crystal	space group	theory	remark	result
CoFe8O16Zn3	P-4m2	r2SCAN+U	-	highest phonon frequency 663 cm-1; mean phonon frequency 352 cm-1; Debye temperature of the mean phonon frequency 675 K; widest phonon gap 0 cm-1; zero point energy 65.4 meV/atom; isochoric specific heat at 298 K 0.565 J/(g K)
Ca2YSbO6	Pc	DFT-r2SCAN	-	highest phonon frequency 714 cm-1; highest longitudinal phonon frequency at gamma 714 cm-1; mean phonon frequency 339 cm-1; Debye temperature of the mean phonon frequency 650 K; widest phonon gap 11 cm-1; zero point energy 63.0 meV/atom
CdI2-type I2V	P-3m1	r2SCAN+U+rVV10	-	highest phonon frequency 222 cm-1; mean phonon frequency 121 cm-1; Debye temperature of the mean phonon frequency 232 K; widest phonon gap 67 cm-1; zero point energy 22.5 meV/atom; isochoric specific heat at 298 K 0.237 J/(g K)
CdSnYb	P-62m	DFT-r2SCAN	may be too low, without LO-TO splitting	highest phonon frequency 158 cm-1